First-principles data

Calculations on ScLiO2 in R-3m, no. 166 with PBEsol+U yield a unit-cell volume (hexagonal axes) of 149.3 Å³, a number of atoms in the cell of 12 and a volume per atom of 12.45 Å³.

With r2SCAN+rVV10, we obtain for SmAgTe2 in P2_1/c, no. 14 a unit-cell volume (Z = 4) of 454.9 Å³.

With r²SCAN, we obtain for HgCdSiTe4 in I-4 a cell volume of 464.0 Å³ and a number of formula units Z of 2.

With GGA-PBE, we obtain for GaAl2PAs2 in I-4m2, no. 119 a unit cell volume of 271.9 Å³, a number of atoms in the cell of 12 and a volume per atom of 22.66 Å³.

Calculations on SrMg9Ag3 in C2/m, no. 12 with r²SCAN yield a unit-cell volume (26 atoms) of 579.0 Å³.

Calculations on CB4Cl6O in R3m, no. 160 with rVV10 yield a volume of the unit cell (hexagonal axes, Z = 3) of 748.7 Å³.

Calculations on Ce3PuO8 in Cmmm, no. 65 with r²SCAN yield a unit-cell volume (Z = 2) of 319.9 Å³ and a volume per atom of 13.33 Å³.

Calculations on FrCsAgAlCl6 in F-43m, no. 216 with PET-MAD-S 1.6 (machine-learned potential) yield a unit cell volume of 1080 Å³ and a number of formula units Z of 4.